* W$_{2}$TaN$_{3}$ in P-62m, hexagonal: r²SCAN unit cell volume (6 atoms) 62.22 Å³
* alpha-elemental gallium: CHGNet 0.3.0 (machine-learned potential) (remark: doubtful: it relaxed to a cell whose proportions differ from the given one's by over 8%) unit cell volume 164.9 Å³, number of atoms in the cell 8